Calculated properties

Sr3Rh4Zn2, slab cut parallel to the (001) plane, approximately 8 Å thick, indexed in the ordered unit cell, with Pt on the outermost Rh sites
functional: LDA
remark: doubtful
electronic density of states near the Fermi level (within about 0.2 eV): 0.747 states/eV per atom

Li8Pb3 (space group R-3m, rhombohedral)
functional: r2SCAN
C11: 68.1 GPa
C12: 13.8 GPa
C13: -1.5 GPa
C33: 88.4 GPa
C44: 18.5 GPa
C14: -13.0 GPa

Au8ZnAl2 (space group P-1, triclinic)
functional: r2SCAN
average Bader volume of Au: 20.6 Å^3
average Bader volume of Zn: 12.1 Å^3
average Bader volume of Al: 6.0 Å^3

VF3·3H2O (space group R3m)
functional: r2SCAN+U+rVV10
average vanadium spin moment with its induced spin polarisation included: 2 Bohr magnetons

cubic HfC(100) grown on tetragonal CoSn2(101)
functional: r2SCAN+rVV10
interface separation energy: 1.29 J/m^2
closest atomic contact across the interface: 1.94 Å
work function difference (HfC minus CoSn2): -0.347 eV

Hf2SnS2Se4 (space group P3m1, trigonal), biaxially strained by -3% in the (0001) plane
functional: rVV10
strain energy: 20.34 meV per atom
direction-averaged in-plane stress σip (positive for tension): -4.534 GPa

Mg2HgSn (space group Fm-3m, cubic)
functional: PBEsol
wavenumber of the lowest-lying optical phonon at the Brillouin zone centre (negative if imaginary): 61.87 1/cm

Mg2MnVO6 (space group P1, triclinic)
functional: r2SCAN+U
effective density of states at the valence band edge at room temperature: 4e+19 per cm³
E(VB) − E(VB−1) in the spin channel of the valence-band maximum: 1.22 eV
depth of the opposite-spin valence-band top below the VBM: 1.50 eV

Ti3TcZn (space group I4mm, tetragonal), spin-orbit: if heavy
functional: r2SCAN with the coupling to phonons
linear specific heat coefficient γel (r2SCAN, incl. any SOC correction): 16.47 mJ/(mol K²)

CuSc2InN (space group P4/mmm, tetragonal)
functional: N12
E_form: -0.6 eV/atom

Nb5Co3 (space group Im-3m)
functional: r2SCAN
mean atomic volume: 15 Å^3/atom

PbFCl-type lanthanum fluorosulfide
functional: r2SCAN
low-frequency dielectric constant: 17

β-gallium(II) sulfide, Sb dopant on a Ga site, 1 out of 16
functional: r2SCAN+rVV10
a-axis lattice constant: 3.593 Å
lattice parameter c: 15.78 Å
mean dopant–neighbour distance over the 4 closest atoms: 2.662 Å
per-atom volume change ΔV/V0: 2.421 %

Tl3InBr4 (space group I4/mmm)
functional: r2SCAN+rVV10
mn* parallel to the (001) plane: 0.31 m_0
effective electron mass in the c direction: 0.32 m_0

LaOS (space group Cmce), C on O's site
functional: r2SCAN with HSE06 band edges
remark: further charges may be stable
zero-phonon line for hole capture in charge state -2: 1.40 eV
Franck-Condon shift dFC for capture of a hole by a center of charge -2: 0.56 eV
mean energy of the phonons coupled to hole capture by a centre of charge -2: 40 meV
lower-bound estimate of the Huang–Rhys parameter S for hole trapping in charge state -2: 13.9
classical hole capture barrier from the configuration coordinate diagram (initial charge -2): 0.32 eV
emission peak energy for radiative hole capture in charge state -2: 0.84 eV

BaSrHfZrO6 (space group P21)
functional: r2SCAN
calculated band-gap energy: 4.2 eV

SrZnOTe (space group P63mc)
functional: r2SCAN
powder SHG coefficient: 4.15 pm/V
maximum SHG coefficient d for parallel pump and harmonic polarizations: 7.03 pm/V
Miller coefficient: 0.047 pm/V

Ba2ZnS3 (space group Pnma, orthorhombic), electrons as charge carriers
functional: r2SCAN + SOC
Seebeck coefficient (1e+18 cm⁻³ doping, 900 K): -592 μV/K
Seebeck coefficient (1e+19 cm⁻³ doping, 900 K): -394 μV/K
Seebeck coefficient (1e+20 cm⁻³ doping, 900 K): -206 μV/K
Seebeck coefficient (1e+21 cm⁻³ doping, 900 K): -73 μV/K

Zr6Pt7Al16 (space group Fm-3m), (111) surface, ending in 3 Al over Pt4Al2
functional: r2SCAN
work function: 4.6 eV

a-Te-Si-Ge (40 at.% Si and 7 at.% Ge, balance Te)
functional: r2SCAN+rVV10
remark: a learned potential made the glass
mass density: 4.257 g/cm3
elastic modulus: 24.494 GPa
mean coordination number: 2.940
average nearest-neighbor bond length: 2.507 Å
formation energy per atom: 0.050 eV/atom

B-type scandium oxide, C dopant on an O site, Wyckoff 2a (0, 0, 0), at the chemical potential limit that most favors the defect
functional: r2SCAN with HSE06 band edges
remark: further charges may be stable
defect formation enthalpy with the Fermi energy at midgap: 3.62 eV

CuGeAsTe (space group I2_12_12_1, orthorhombic)
functional: HSE06
calculated smallest direct gap: 0.49 eV
calculated band gap including spin-orbit coupling: 0.34 eV

La2SeSO2 (space group Cmc2_1, orthorhombic)
functional: SevenNet-l3i5 (machine-learned potential)
VRH shear modulus G: 33.58 GPa
VRH Young's modulus: 88.48 GPa
maximum phonon frequency at Γ (simulation cell): 460.8 1/cm
excess enthalpy over a mechanical mixture of Cmce LaSO and Cmce LaSeO: 5.367 meV per atom
VRH Poisson's ratio: 0.317
longitudinal sound velocity vl (polycrystalline): 4.679 km/s

Zr2SiSb3 (space group P-4m2, tetragonal)
functional: r2SCAN
unscreened Drude plasma energy: 3.41 eV
smallest principal Drude plasma energy ħω_p: 1.75 eV
ħω of the lowest plasmon: 17.11 eV
solar energy absorption of an opaque layer: 48 %
fraction of daylight transmitted by a 10-nm-thick film: 14 %
hyperbolic window width: 0.00 eV